Calculated properties

r²SCAN gives Cs9Pd5C5 in R-3, #148 a unit cell volume (hexagonal axes, 114 atoms) of 3464 Å³.
r²SCAN gives CuAlF6 in P-3, #147 (remark: doubtful) a unit cell volume (24 atoms) of 257.6 Å³ and a volume per atom of 10.73 Å³.
GGA-PBEsol gives CsTaTeO6 in P4122, #91 a unit cell volume of 552.2 Å³ and a number of atoms in the cell of 36.
rSCAN gives Tl (thallium metal) in P63/mmc, #194 a unit cell volume (2 atoms) of 59.88 Å³.
r²SCAN predicts that NaLaRu3OsAs4 in P2, #3 has a unit cell volume (Z = 1) of 188.2 Å³.
r2SCAN+rVV10 gives OsAl3 in P42/mnm, #136 a unit cell volume of 280.2 Å³ and a number of atoms in the cell of 16.
SCAN gives BeAu2F4 in I-42m a unit cell volume (Z = 2) of 197.9 Å³.
GGA-PBEsol predicts that In4GaAs3N8 in P3m1 has a unit cell volume (Z = 1) of 232.2 Å³.
GGA-PBEsol gives L10 FeNi in P4/mmm, #123 a unit cell volume (Z = 1) of 21.52 Å³ and a volume per atom of 10.76 Å³.
PET-MAD-S 1.6+D3(BJ) (machine-learned potential) gives C14H4Cl6N4 in P-1, #2 a unit cell volume of 385.4 Å³, a number of atoms in the cell of 28 and a volume per atom of 13.76 Å³.
r²SCAN predicts that Pt9Cu3B5 in P-62m, #189 has a unit cell volume (17 atoms) of 209.1 Å³ and a volume per atom of 12.30 Å³.
r2SCAN+rVV10 predicts that C12H13NO in P21, #4 has a unit cell volume (Z = 2) of 462.8 Å³.